RuPtGa2 in P4/mmm was studied in r2SCAN, where its ΔHf equals -0.52 eV atom⁻¹.

KWO2F3 in Imma was studied in r2SCAN, where its ΔHf equals -2.77 eV atom⁻¹.

ordered Cs0.5Rb0.5F in P4/mmm was studied in PBEsol, where its ΔHf equals -2.58 eV atom⁻¹.

ordered Li2S0.5Se0.5 in P4/mmm was studied in LDA, where its ΔHf equals -1.37 eV atom⁻¹.

alpha-beryllium hydride was studied in r2SCAN, where its ΔHf equals -0.09 eV atom⁻¹. In the lab, BeH2 (phase not stated) shows a formation enthalpy of -4.6 kcal/mol (298.15 K).

Within r2SCAN, La6As3PSe2 in C2 is found to have a ΔHf of -2.04 eV atom⁻¹.

MgGeN2 in I-42d was studied in r2SCAN, where its ΔHf equals -0.71 eV atom⁻¹.

Sc4SSeTe4 in Pm was studied in BEEF-vdW, where its ΔHf equals -1.36 eV atom⁻¹.

AgW2O2F9 in P2/c was studied in r2SCAN+rVV10, where its ΔHf equals -2.59 eV atom⁻¹.

Within r2SCAN, C15 ScAl2 in Fd-3m is found to have a ΔHf of -0.53 eV atom⁻¹. In the lab, ScAl2 (Fd-3m) shows a formation enthalpy of -141.6 kJ/mol (reaction calorimetry).

Within r2SCAN, In3GaB2Sb6 in P3m1 is found to have a ΔHf of 0.18 eV atom⁻¹.

D022 tantalum trialuminide in I4/mmm was studied in r2SCAN+D3, where its ΔHf equals -0.38 eV atom⁻¹. When TaAl3 (I4/mmm) is measured, the formation enthalpy is -95.3 kJ/mol (298 K, Knudsen effusion mass spectrometry).

SrLaAgSe3 in Cmcm was studied in LDA, where its ΔHf equals -1.57 eV atom⁻¹.

Cu3MgFe2O8 in R-3m was studied in r2SCAN+U, where its ΔHf equals -1.34 eV atom⁻¹.

Within PBEsol, Sn3Ge2Si in Imm2 is found to have a ΔHf of 0.05 eV atom⁻¹.

Within r2SCAN+rVV10, ScHf(CN2)2N in P2_1/m is found to have a ΔHf of -1.02 eV atom⁻¹.

Within r2SCAN+rVV10, Rb2NdYS4 in P2/m is found to have a ΔHf of -2.15 eV atom⁻¹.

Within r2SCAN, CeYO2Te in I4mm is found to have a ΔHf of -3.22 eV atom⁻¹.

Within r2SCAN, Sc6AuZn3 in P2_1/m is found to have a ΔHf of -0.40 eV atom⁻¹.

Within vdW-DF2, scheelite-type barium tungstate in I4_1/a is found to have a ΔHf of -3.06 eV atom⁻¹. As measured, it has a formation enthalpy of -1703 kJ/mol (298 K).

Within r2SCAN, Ca2Au5Si2 in P4/mmm is found to have a ΔHf of -0.54 eV atom⁻¹.

Within TM, Si2SeO3 in C2 is found to have a ΔHf of -2.16 eV atom⁻¹.

Within PET-OMAD-S (machine-learned potential), Pb3CdSnTe5 in R3m is found to have a ΔHf of -0.33 eV atom⁻¹.

Within SevenNet-l3i5 (machine-learned potential), Pt3Ag in P4/mmm is found to have a ΔHf of 0.00 eV atom⁻¹.

La3PtSi3 in Imm2 was studied in r2SCAN+rVV10, where its ΔHf equals -0.93 eV atom⁻¹.

Within r2SCAN, Zr6AgIn in I-4m2 is found to have a ΔHf of -0.14 eV atom⁻¹.

layered perovskite K2MgF4 was studied in r2SCAN, where its ΔHf equals -3.40 eV atom⁻¹.

HfCrB4 in Pbam was studied in r2SCAN, where its ΔHf equals -0.69 eV atom⁻¹.

LiTcO4·3H2O in P6_3mc was studied in r2SCAN+rVV10, where its ΔHf equals -1.37 eV atom⁻¹.

B3 magnesia was studied in r2SCAN, where its ΔHf equals -2.82 eV atom⁻¹. Experimentally, MgO (Fm-3m) has a formation enthalpy of -601.5 kJ/mol (298.15 K).

Within r2SCAN, MgAuZnGa in R3m is found to have a ΔHf of -0.27 eV atom⁻¹.

Within r2SCAN, VPd3Au2 in Cmmm is found to have a ΔHf of -0.21 eV atom⁻¹.